{"formula": "Cu2ZnSiSe2S2", "sg": "C2, monoclinic", "case": "bands: hse06, direction: fastest, kelvin: 300, field: 100, length: 50, height: 0.15", "xc": "ensemble Monte Carlo (on r2SCAN's valleys corrected by HSE06, with an input set by hand)", "remark": "with an input chosen by hand", "electron peak velocity v_peak [10⁷ cm/s]": 0.93, "field strength at which the electron drift velocity rises to 90% of its maximum [kV/cm]": 18, "electron drift velocity reduction from E_peak to 2E_peak [%]": 14, "electron drift velocity vd at E = 100 kV/cm [10⁷ cm/s]": 0.72, "ensemble-averaged electron energy at a field strength of 100 kV/cm [eV]": 0.214, "electron v_avg from x = 0 to 50 nm under an applied field of 100 kV/cm [10⁷ cm/s]": 1.07}
{"formula": "CuAu-type AgInS2", "case": "bands: hse06, direction: fastest, kelvin: 300, field: 100, length: 50", "xc": "ensemble Monte Carlo (on r2SCAN's valleys corrected by HSE06)", "electron peak velocity v_peak [10⁷ cm/s]": 1.99, "field strength at which the electron drift velocity rises to 90% of its maximum [kV/cm]": 28, "threshold field Eth for peak electron velocity [kV/cm]": 37, "electron drift velocity reduction from E_peak to 2E_peak [%]": 29, "electron drift velocity vd at E = 100 kV/cm [10⁷ cm/s]": 1.19, "ensemble-averaged electron energy at a field strength of 100 kV/cm [eV]": 0.922}